DFT (r2SCAN) predicts that the monoclinic HfTeO5(0 0 1) surface (C2/c) (terminated by half a layer of Te, with O beneath) has an outward relaxation of surface Te atoms relative to the slab center of 0.03 Å.
DFT (r2SCAN) predicts that cubic CaZn2In (Fm-3m) (remark: doubtful) has an average Fermi velocity of 10.78 10⁵ m/s.
DFT (r2SCAN) gives orthorhombic LaAuO3 (Pbcm) (at a temperature of 600 K) a median free path of the heat carriers of 33 nm, a median phonon group velocity (heat-carrying modes) of 2.3 km s⁻¹ and a thermal-conductivity-weighted median phonon lifetime of 11 ps.
DFT (r2SCAN) gives Sr3Hf2O7 (Ccce) a crystallographic density D_x of 6.96 g/cm3.
r²SCAN+rVV10 predicts that Er(OH)Se (C2/m) has a crystallographic density D_x of 7.00 g/cm3 and a formation energy with respect to competing phases of -18 meV atom⁻¹.
DFT (r2SCAN) predicts that a neutral Si vacancy in ErCo3Si2 (Imma) (Si-rich) has a ΔE_f without atomic relaxation of 3.99 eV.
PBE0 gives the Mg_Si–V_N pair in beta-Si3N4 (P63/m) a pairing energy ((Mg_Si–V_N)[+1] formed from Mg_Si[0] + V_N[+1], energy cost of separating the pair) of 3.80 eV, a pairing energy ((Mg_Si–V_N)[-1] formed from Mg_Si[-2] + V_N[+1], energy cost of separating the pair) of 3.12 eV, a pairing energy ((Mg_Si–V_N)[-2] formed from Mg_Si[-2] + V_N[0], energy cost of separating the pair) of 1.61 eV and a pairing energy ((Mg_Si–V_N)[-3] formed from Mg_Si[-2] + V_N[-1], energy cost of separating the pair) of -0.28 eV.
DFT (r2SCAN) predicts that rhombohedral Sc2Zn16Ga (R3m) has an E_form of -0.21 eV atom⁻¹.
rVV10 predicts that trigonal CaMgVI6 (P312) has a Hill shear modulus of 9.10 GPa, an E_Hill of 23.54 GPa, a highest Γ-point phonon frequency of the simulation cell of 217.3 cm^-1, a maximum local spin moment of 2.728 μ_B, a mixing energy relative to Mg2VI6 and Ca2VI6 in the P-31m structure of 3.932 meV atom⁻¹ and a VRH Poisson's ratio of 0.294.
N12 predicts that Heusler LuNi2Sn (Fm-3m) (on the lattice of UNi2Sn) has a total magnetic moment per atom of 0.00 Bohr magnetons per atom.
r²SCAN with spin–orbit coupling gives CuHg2AlTe4 (Pmn21) (remark: The undoped crystal's own electrons and holes change the coefficient by 10 μV/K or more up to 10¹⁸ per cm³ at 600 K and up to 10¹⁹ at 900 K, and the second set's often at heavier doping and lower temperature too. Those values, of which some even have their sign reversed, hang on the gap, and on giving electrons and holes the same relaxation time. r2SCAN usually makes a gap too narrow. HSE06 gives these bands a gap of 0.80 eV) an intrinsic c-axis conductivity per unit relaxation time (σ_c/τ) at T = 600 K of 0.083 ×10¹⁸ per Ω m s and an intrinsic c-axis conductivity per unit relaxation time (σ_c/τ) at T = 900 K of 0.45 ×10¹⁸ per Ω m s.
PBE, Reuss's bound, as under hydrostatic pressure gives hexagonal Cs2W3O9(TeO3) (P63) a compression modulus of 34 GPa.
DFT (r2SCAN) predicts that orthorhombic Cu3AsS4 (biaxially strained by +1% in the (100) plane, cell otherwise fixed) has a lowest q = 0 optical phonon frequency ν_opt (minus sign if imaginary) of 63.85 cm^-1.
r²SCAN+rVV10 gives monoclinic GaSe (C2/m) a Bader volume averaged over Ga sites of 18.2 Å³ and a Bader volume averaged over Se sites of 31.8 Å³.
DFT (r2SCAN) gives La8AuZn2 (C2/m) a CIE L* of 87, a CIELAB a* of -2, a b* coordinate in CIELAB colour space of 2 and a chroma in the CIE L*a*b* colour space of 3.
r²SCAN+rVV10 predicts that trigonal ordered Mg0.2Zn0.8Te (P3m1) has a compression modulus of 48 GPa.
r²SCAN+rVV10 gives C16H12F3NO3 (P-1) a main component V_zz of the EFG tensor at N of 2.41 ×10²¹ V/m², a N quadrupolar asymmetry parameter η_Q of 0.72, a magnitude of the N quadrupole coupling constant of 1.19 MHz and a highest N NQR frequency of 1.11 MHz.
r²SCAN+rVV10 predicts that rhombohedral Y7PtBr12 (R-3) has an average volume per atom of 30.6 Å³/atom.
DFT (r2SCAN) gives orthorhombic CaPdPtIn5 (Imm2) a N(E_F) including spin-orbit coupling of 0.30 per eV per atom.
DFT (r2SCAN) gives monoclinic CaP4 (P21/c) a band center of the strongest IR absorption of 221 cm^-1, an intensity of the strongest IR band of 204 km/mol, a total infrared intensity of 968 km/mol and a max. polar LO freq. of 463 cm^-1.
DFT (r2SCAN) gives tetragonal Sc2RuC2 (P4/mbm) an optical reflectivity R at 450 nm of 46 %, an optical reflectivity R at 550 nm of 49 %, an optical reflectivity R at 633 nm of 52 % and an optical reflectivity R at 650 nm of 52 %.
r²SCAN+rVV10 gives monoclinic Cs2Gd6N2Te7 (C2/m) (at a temperature of 600 K) a third-order force as a percentage of the second-order force for classical thermal displacements of 25, a four-phonon scattering as a percentage of all scattering of heat-carrying phonons of 23 and a percentage contribution of tunneling to thermal conductivity of 23.
DFT (r2SCAN) gives monoclinic RbCu(SeO4)2 (C2/m) an electron effective mass m_n* (density of states) of 9.9 m_e, an effective density of states in the conduction band at 300 K of 7.8e+20 cm⁻³, an energy separation to the next conduction band of 4.25 eV, a hole effective mass of 3.1 m_e, a m_h* (DOS) of 8.6 m_e and a valence band effective density of states N_v at 300 K of 6.3e+20 cm⁻³.
r²SCAN+rVV10 gives monoclinic Ba2AuP2 (C2/m) an interband part of Im ε(ω) at a photon energy of 3 eV of 11 and an interband part of Im ε(ω) at a photon energy of 5 eV of 6.8.
DFT (r2SCAN) predicts that orthorhombic Er3Pt2Ga9 (Immm) has a real part of the relative permittivity at 633 nm of 4.1 and an imaginary part of the dielectric function at 633 nm of 25.
DFT (r2SCAN) gives the monoclinic Si2CGe(0 1 0) surface (C2/m) (5.3-Å-thick slab) (remark: doubtful: it includes the strain energy of another functional's geometry) a surface energy γ of 0.95 J/m2.
DFT (r2SCAN) gives orthorhombic Mg5Rh6Ge (Immm) an E_form of -0.58 eV atom⁻¹.
DFT (r2SCAN) gives monoclinic Ba4Ag2Au (C2/m) a barium 5d density of states at the Fermi energy per eV per barium atom of 0.91, a silver 4d density of states at the Fermi energy per eV per silver atom of 0.023 and a gold 5d density of states at the Fermi energy per eV per gold atom of 0.030.
hybrid DFT (HSE06) predicts that o-MgB12C2 has a theoretical bandgap energy of 2.94 eV.
DFT (r2SCAN) predicts that PbAl2Si2O8 feldspar has an electronic part of the relative permittivity (ε_el) of 2.89, an ε_ionic of 6.95, an index of refraction of 1.70, a birefringence Δn of 0.021, a reflectance in the transparent region below the gap of 0.067 and an electronic dipole polarizability of 16.5 Å³ per formula unit.
r²SCAN+rVV10 predicts that ThTe3 (Cmcm) has an ionisation energy of the monolayer of 5.83 eV, a monolayer electron affinity χ of 4.82 eV, a single-layer thickness (outermost atoms, center to center) of 7.04 Å, a center-to-center distance between adjacent layers in the bulk of 10.63 Å and a shortest interlayer contact of 4.23 Å.
r²SCAN+rVV10 predicts that amorphous Al-Sc-Si-O-N (cation ratio Al:Sc:Si = 63:23:14, N/(N+O) = 0.5) (remark: a learned potential made the glass; this method failed its lab check; its conductivities tend to be low) has a κ_AF(300 K) of 1.33 W m-1 K-1 and a thermal diffusivity D at T = 300 K of 0.569 mm²/s.